## AgMnAlTe3 (space group Cm)
PBEsol results
remark: not the ground state
volume: 29.9 Å³/atom

## hexagonal Mg(0001)/orthorhombic Hf3AlN(001) stack
r²SCAN+rVV10 results
work of separation: 2.31 J/m²
shortest distance across: 2.84 Å
contact potential: -0.101 eV

## strontium pentafluoroaluminate (space group P2_1/c), strontium self-interstitial
r²SCAN with HSE06 band edges results
remark: further charges may be stable
transition level above valence band (+2/+1): 8.39 eV
transition level below conduction band (+2/+1): 1.42 eV
transition level above valence band (+1/0): 9.22 eV
transition level below conduction band (+1/0): 0.60 eV

## α-tetraphosphorus tetrasulfide
r²SCAN+rVV10 results
distance to the next valence band: 0.01 eV

## In2AlSb3 (space group I-4m2), holes
HSE06 with spin–orbit coupling results
highest power factor over relaxation time (300 K): 4.6 ×10¹⁰ W/(m K² s)
highest power factor over relaxation time (600 K): 14 ×10¹⁰ W/(m K² s)
highest power factor over relaxation time (900 K): 28 ×10¹⁰ W/(m K² s)

## Li6Mg3Zn (space group P2_1/m)
r²SCAN results
volume: 18.8 Å³/atom

## Co2P5O16 (space group P2/c)
HSE06 results
sizes of the largest moments within atomic spheres (O): 0.27 μB
sizes of the largest moments within atomic spheres (Co): 0.12 μB

## Rb3TlCl6 (space group P2_1/c)
r²SCAN+rVV10 results
hole mass (along c): 2.3 m_e
hole mass (along b): 5.2 m_e
hole mass (normal to the bc plane): 14 m_e

## Be2(AsO4)(OH)·2H2O (space group P21/c)
r²SCAN+rVV10 results
mean Bader charge (Be): 1.77 e
mean Bader charge (H): 0.65 e
mean Bader charge (As): 2.88 e
mean Bader charge (O): -1.38 e

## K2CdH4 (space group I4/mmm)
SevenNet-0 (machine-learned potential) results
shear modulus (Hill average): 12.65 GPa
Young's modulus (Hill average): 31.63 GPa
elastic constant C11: 33.31 GPa
elastic constant C12: 10.48 GPa
elastic constant C13: 16.31 GPa
elastic constant C33: 39.77 GPa

## Ga5AlN2As4 (space group P3m1)
HSE06 results
remark: doubtful: it includes the strain energy of another functional's geometry
formation energy: -0.22 eV/atom

## BaFeP (space group P4/nmm)
r²SCAN+rVV10 results
shear modulus: 16.6 GPa
Young's modulus: 42.4 GPa
Poisson ratio: 0.28
density: 4.84 g/cm³
hydrostatic bulk modulus: 30.9 GPa
universal anisotropy index: 5.4

## NaMgAsO4 (space group I-4), at 5 GPa
LDA results
volume: 13.3 Å³/atom

## FeNi3Al4 (space group P4/mmm), under biaxial strain of +2.4% in the (100) plane, other dimensions fixed
PET-OMAD-S (machine-learned potential) results
lowest optical phonon at the zone centre (negative if imaginary): 110.8 cm⁻¹

## Mg2ZnAs2 (space group P3m1)
an optimally tuned hybrid (PBE-based) results
tuned share of exact exchange at short range: 27.5 %
spread of the Wannier function that it's tuned on: 3.49 Å²

## MgMnF6 (space group R-3)
r²SCAN+U results
other spins edge below the valence band top: 0.46 eV
other spins edge above the conduction band bottom: 0.79 eV